DFT results

According to r2SCAN+rVV10, Np2Cl8F [P-1, no. 2] has a stiffness matrix element C24 of -2.3 GPa, a stiffness matrix element C25 of -4.0 GPa, a stiffness matrix element C26 of 4.7 GPa, a stiffness matrix element C34 of -9.7 GPa, a stiffness matrix element C35 of -11.4 GPa and a stiffness matrix element C36 of 4.9 GPa.
According to DFT (r2SCAN), TiCoPtAl [F-43m] has a dNN(Co–Al) of 2.63 Å, a dNN(Ti–Co) of 2.63 Å and a dNN(Ti–Pt) of 2.63 Å.
At the WC level, MgPtAgIn [F-43m, no. 216] shows a theoretical electronic band gap of 0.0 eV.
At the PET-OMat-S (machine-learned potential) level, Ti3CuAl2 [P3m1] shows a shear modulus (VRH average) of 30.85 GPa, a Young's modulus (Voigt–Reuss–Hill average) of 83.82 GPa, a C11 of 122.1 GPa, a C12 of 81.71 GPa, a C13 of 75.07 GPa and a C33 of 194.9 GPa.
According to r2SCAN+rVV10, K2ThSeS2 [C2/m, no. 12] (T/K = 600) has a frequency at which the normalised accumulated lattice thermal conductivity reaches 50% of 40 cm^-1 and a frequency at which the normalised accumulated lattice thermal conductivity reaches 90% of 135 cm^-1.
At the DFT (PBEsol) level, Mo6C5 [C2/m, no. 12] shows a cell volume per atom of 11 A^3/atom.
According to DFT (r2SCAN), Mg(ClO4)2 (anhydrous magnesium perchlorate) [P21/c, no. 14] has a stiffness matrix element C11 of 62.7 GPa, a stiffness matrix element C12 of 28.1 GPa, a stiffness matrix element C13 of 12.7 GPa, a stiffness matrix element C22 of 89.6 GPa, a stiffness matrix element C23 of 31.0 GPa and a stiffness matrix element C33 of 44.8 GPa.
At the r2SCAN with HSE06 band edges level, O vacancy in NaCa2Si3O8(OH) [P-1] (site 2i at 0.04 0.99 0.19) (remark: further charges may be stable) shows a (2+/0) charge transition level above the VBM of 2.60 eV and a (2+/0) charge transition level below the CBM of 4.16 eV.
At the DFT (r2SCAN) level, Tb3CuSiS7 [P63, no. 173] shows a bulk modulus B of 76 GPa.
According to r2SCAN with HSE06's shift, non-crystalline S-Sb (43 at.% Sb, balance S) (remark: a learned potential made the glass) has a n at 1550 nm of 2.933.
According to r2SCAN shifted to the HSE06 gap, Rb2PtNp3O12 [R-3m, no. 166] has a zero-frequency electronic refractive index of 2.20, a high-frequency dielectric constant of 4.86, a n(589 nm) of 2.34, a zero-frequency electronic birefringence Δn(0) of 0.087, a Δn at 589 nm of 0.101 and a threshold energy for direct absorption of 1 per micrometer of 2.96 eV.
According to DFT (r2SCAN), Sc2MgRh [Fm-3m, no. 225] has a position of the reflectivity dip of 560 nm and a R_min at the reflectivity dip of 36 %.
According to DFT (r2SCAN), TaSi2 (tantalum disilicide) [I4/mmm, no. 139] has a spectral reflectance R(λ) at 450 nm of 44 %, a spectral reflectance R(λ) at 550 nm of 47 %, a spectral reflectance R(λ) at 633 nm of 48 % and a spectral reflectance R(λ) at 650 nm of 47 %.
At the SCAN level, MnP-type chromium monoarsenide shows a ΔHf of -0.4 eV atom⁻¹.
At the DD-RSH-CAM level, O vacancy in Li3SbO4 [P2/c] (site 4g at 0.26 0.14 0.02) (remark: further charges may be stable) shows a (2+/0) charge transition level above the VBM of 3.89 eV and a (2+/0) charge transition level below the CBM of 3.17 eV.
At the r2SCAN+rVV10 level, Ba3GeAs4 [Pnma] shows a hole effective mass along the b axis of 0.47 m_e, a m*h,∥c of 0.96 m_e and an a-axis hole mass mh,a of 1.1 m_e.
According to r2SCAN+D3, A-type Pr2O3 [P-3m1] has a ΔHf of -3.6 eV atom⁻¹. Experiment gives it a formation enthalpy of -1820 kJ/mol (A-type (hexagonal), 298.15 K).
At the HSE06 with spin–orbit coupling level, mobile electrons in orthorhombic silver indium diselenide shows an absolute Seebeck coefficient S(T = 300 K) at doping level N = 1e+18 cm⁻³ of -210 μV K⁻¹ and an absolute Seebeck coefficient S(T = 300 K) at doping level N = 1e+19 cm⁻³ of -69 μV K⁻¹.
According to DFT (r2SCAN), DyTaO4 [C2/c] has an rms vibrational amplitude of O in the a direction at 298 K of 0.077 Å, an O rms displacement from equilibrium along b, ⟨u_b²⟩^(1/2), at 298 K of 0.075 Å and an rms thermal displacement of O atoms parallel to c at 298 K of 0.077 Å.
According to DFT (r2SCAN), MnPd2Cu3 [Fddd, no. 70] has a net magnetic moment μ of 0.0 μB/atom.
According to DFT (r2SCAN), Hf8Rh3Ag [P4/mmm, no. 123] has a ρλ along the worst axis of 41.9 ×10⁻¹⁶ Ω m².
At the DFT (r2SCAN) level, CaBeAsH [P3m1] (on the lattice of CaBePH) shows a reciprocal of the direction-averaged inverse hole effective mass of 0.469 m_e, a shear modulus (VRH average) of 66.53 GPa, a Young's modulus (Voigt–Reuss–Hill average) of 159.9 GPa, a C11 of 215.6 GPa and a C12 of 56.36 GPa.
At the DD-RSH-CAM level, a substitutional sulfur impurity at the chlorine site (SCl) in Hg2PBrCl [C2/m, no. 12] shows a (3+/1+) charge transition level above the VBM of 0.45 eV, a (3+/1+) charge transition level below the CBM of 2.07 eV, a (1+/1-) charge transition level above the VBM of 1.15 eV and a (1+/1-) charge transition level below the CBM of 1.38 eV.
According to DFT (r2SCAN), LaMgB [Cmcm] has a width of the photon-energy range with hyperbolic dispersion of 0.00 eV and an absorptive part ε2 of the interband dielectric function averaged from 800 to 2500 nm of 34.
According to DFT (r2SCAN), Zr2ZnGa2 [Fdd2, no. 43] has an elastic shear modulus of 77.8 GPa, a Young's modulus of 192 GPa, a Poisson ratio (ν) of 0.23, a volumetric mass density of 7.20 g/cm^3, a B of 121 GPa and an A^U of 0.05.
According to DFT (r2SCAN), a neutral O vacancy in KSb(PO4)2 [R-3] (site 18f at 0.02 0.38 0.88, O-rich) has a ΔEf without atomic relaxation of 4.79 eV and a net moment change of 0.0 μB.
According to DFT (r2SCAN), a-W9Si (remark: a learned potential made the glass; some cells are partly ordered) has a specific mass of 17.4 g/cm^3.
According to DFT (PBEsol), MoNi5 [Cmmm] has a lowest zone-center optical phonon frequency (negative if imaginary) of 172.2 cm^-1.
At the DFT (r2SCAN) level, CoAsTe [Pbca, no. 61] shows an energy above the convex hull of 0.0 meV atom⁻¹, a cohesive energy of the solid of 3.51 eV atom⁻¹, a volumetric mass density of 7.96 g/cm^3 and a ΔHf (incl. SOC) of -0.218 eV atom⁻¹.
At the DFT (r2SCAN) level, ZnGaAlSe4 [I-4, no. 82] shows a high-frequency dielectric constant of 6.19, an ε_ion of 2.95, an index of refraction of 2.49, a birefringence Δn of 0.009, a reflectivity below the band gap of 0.182 and an αel of 25.5 Å³ per formula unit.
According to hybrid DFT (HSE06), LiNbI6 [C2/m, no. 12] has a theoretical electronic band gap of 1.0 eV.
At the DFT (r2SCAN) level, AgCu2PSe4 [I-42m, no. 121] shows an rms thermal displacement of Ag atoms parallel to c at 298 K of 0.169 Å, a 298 K rms displacement ⟨u_⊥c²⟩^(1/2) of silver atoms of 0.184 Å, an rms thermal displacement of Cu atoms parallel to c at 298 K of 0.150 Å, a 298 K rms displacement ⟨u_⊥c²⟩^(1/2) of copper atoms of 0.149 Å, an rms thermal displacement of P atoms parallel to c at 298 K of 0.096 Å and a 298 K rms displacement ⟨u_⊥c²⟩^(1/2) of phosphorus atoms of 0.094 Å.